Calculated properties

Se4TeZn5(001) surface [I-4m2], outermost layer a half-occupied layer of Zn, subsurface Se, Zn, Se, Zn and Te / DFT-r2SCAN / change in distance of the outermost Zn atoms from the slab midplane on relaxation -1.19 Å
Ba2O5U [C2/c] / DFT-r2SCAN / Vzz at the Ba nucleus 12.0 ×10²¹ V/m² / asymmetry parameter of the electric field gradient at Ba 0.19 / Ba NQCC (absolute value) 68.6 MHz / highest zero-field quadrupole resonance frequency of the Ba nuclei 34.5 MHz / Vzz at the U nucleus 39.9 ×10²¹ V/m² / asymmetry parameter of the electric field gradient at U 0.41
kyawthuite (BiO4Sb), interstitial O (O_i), in the growth limit that most favours this defect / r²SCAN with HSE06 band edges / defect formation energy at the valence band maximum (q = +1) 1.81 eV / defect formation energy at the valence band maximum (q = 0) 3.52 eV / defect formation energy at the valence band maximum (q = -1) 6.57 eV
InSc6Zr3 [P2_1/m] / DFT-r2SCAN / formation energy per atom -0.09 eV atom⁻¹
Al2As3Ga [Cc], Al antisite on the Ga site (Al_Ga), in the growth limit that most favours this defect / r²SCAN with HSE06 band edges / defect formation energy at the valence band maximum (q = 0) 0.00 eV
Fe2O12P3V [C2/c] / r²SCAN+U / energy above hull (E_hull) 37 meV per atom / theoretical density 3.48 g/cm³
LiF(100) [Fm-3m]/LaOF(100) [P4/nmm], coincidence cell 2 / r²SCAN+rVV10 with HSE06 band edges / band offset VBM(LiF) − VBM(LaOF) -3.12 eV / band offset CBM(LiF) − CBM(LaOF) 2.34 eV
Cu4YZn8 [I4/mmm] / DFT-r2SCAN / wavelength of the reflectance dip 420 nm / reflectance R(λ_dip) 48 %
Mn3Al10 [P63/mmc], j: 0.5, double counting: fixed, bands: r2scan, kelvin: 600 / r²SCAN+DMFT at 600 K with J = 0.5 eV and a fixed double counting, paramagnetic / DMFT gap in the paramagnetic phase 0.0 eV / DMFT mass enhancement 1.46 / linear specific-heat coefficient γ (DMFT, per f.u.) 44.1 mJ/(mol K²) / largest dynamically screened local magnetic moment along a single axis in the paramagnetic phase (DMFT) 0.49 μB / largest equal-time local moment along one axis in DMFT 1.83 μB
CsRbCu2SSe [Amm2], 1 + 1 superlattice / DFT-PBEsol (remark: doubtful) / directionally averaged hole effective mass (harmonic mean) 0.510 m₀
FeRh8 [I4/mmm] / DFT-r2SCAN / Vzz at the Fe nucleus 0.16 ×10²¹ V/m² / asymmetry parameter of the electric field gradient at Fe 0.00
AgF7Ru [P2_1/c] / r²SCAN+rVV10 / net spin moment 0.00 μB per atom
C6H4BrNO [P21] / CAM-B3LYP / calculated band gap 5.59 eV
AlGaN2 [P3m1], valence-band holes / r²SCAN+SOC / Seebeck coefficient at 300 K and a carrier concentration of 1e+18 cm⁻³ 624 uV/K / Seebeck coefficient at 300 K and a carrier concentration of 1e+19 cm⁻³ 426 uV/K / Seebeck coefficient at 300 K and a carrier concentration of 1e+20 cm⁻³ 235 uV/K / Seebeck coefficient at 300 K and a carrier concentration of 1e+21 cm⁻³ 92 uV/K
Nb6ZnSn [Cmmm] / DFT-r2SCAN / distance between the nearest niobium and zinc atoms 2.79 Å / shortest Nb–Nb bond length 2.81 Å / distance between the nearest niobium and tin atoms 2.86 Å
AsLaPd2Sn [P4/nmm] / DFT-r2SCAN / L* value 76 / CIE 1976 a* coordinate -5 / CIELAB b* 10 / chroma (C*ab) 11
C16H12CdCl2N4O2 [C2/c] / r²SCAN+rVV10 / ΔE(VB1–VB2) 0.00 eV
BaCCr [P4/nmm] / r²SCAN+rVV10 (remark: metallic, and in good metals electrons carry most of the heat) / B/G ratio 2.16 / speed of sound (longitudinal) 3.68 km s⁻¹ / shear sound velocity 1.97 km s⁻¹ / vm 2.20 km s⁻¹ / Debye temperature 233 K / κL,min 0.54 W/mK
F8OV2 [P2/c] / r²SCAN+rVV10 / energy above hull (E_hull) 18 meV per atom / atomisation energy per atom 4.71 eV atom⁻¹ / theoretical density 3.18 g/cm³
Sn2SeS [I41/amd] / DFT-PBEsol (remark: without LO-TO splitting) / ω_max(Γ) 168 cm⁻¹
HfIr2Ga [I4/mmm] / DFT-r2SCAN / theoretical density 16.86 g/cm³ / mean nearest-neighbour distance 2.746 Å / a 4.188 Å / unit cell dimension c 7.106 Å / ⟨dNN⟩ (Hf site, 12-fold coordination) 2.818 Å
half-Heusler PdSbSc, substitutional Se impurity at the Sb site (Se_Sb) / DD-RSH-CAM (remark: further charges may be stable) / (0/+1) donor level above the valence band 0.28 eV / (0/+1) donor level below the conduction band 0.03 eV
CsLiS3Zr [Cmcm] / DFT-r2SCAN / average volume per atom 24.6 Å^3/atom
AsCHf2 [P6_3/mmc] / DFT-r2SCAN / average net Bader charge per Hf atom 1.86 e / average net Bader charge per C atom -2.22 e / average net Bader charge per As atom -1.50 e